| formula | theory | remark | result |
|---|---|---|---|
| tetragonal zirconium monosulfide (001)/cubic vanadium nitride (100) | r²SCAN+rVV10 | - | work of separation W_sep 1.06 J m⁻²; closest atomic contact across the interface 2.06 Å; contact potential across the interface -0.383 eV |
| titanium(0001)/zircon-type zirconium silicate (100) | r²SCAN+rVV10 | this method failed its lab check | work of separation W_sep 2.07 J m⁻²; adhesion work (no more than twice the surface energy of the metal) 2.07 J m⁻²; Young contact angle θ_Y 98 degrees |
| rhombohedral thallium antimony telluride (0001)/cubic magnesium selenide (100) | r²SCAN+rVV10 | - | work of separation W_sep 0.268 J m⁻²; closest atomic contact across the interface 3.02 Å; dipole potential step across the interface -0.357 eV |
| cubic indium monotelluride (111)/cubic cadmium fluoride (111) | r²SCAN+rVV10 | this method failed a lab check: work of separation | work of separation W_sep 0.596 J m⁻² |
| orthorhombic magnesium tetraboride (101)/titanium dioxide (100) (P4₂/mnm) | r²SCAN+rVV10 | - | work of separation W_sep 1.68 J m⁻²; closest atomic contact across the interface 1.47 Å; dipole potential step across the interface -2.48 eV |
| Pnma GeS(001) on P-4m2 HgCdTe2(112) [zincblende (110)] | r²SCAN+rVV10 | - | work of separation W_sep 0.21 J m⁻²; closest atomic contact across the interface 2.71 Å; dipole potential step across the interface 0.20 eV |
| cubic iron(110)/tungsten(100) (Im-3m), coincidence cell 4 | r²SCAN+rVV10 | - | work of separation W_sep 5.22 J m⁻²; closest atomic contact across the interface 2.50 Å; contact potential across the interface 0.692 eV |
| hexagonal barium aluminate (10-10)/orthorhombic iron diarsenide (010) | r²SCAN+rVV10 | - | work of separation W_sep 0.88 J m⁻²; closest atomic contact across the interface 1.91 Å; dipole potential step across the interface -0.34 eV |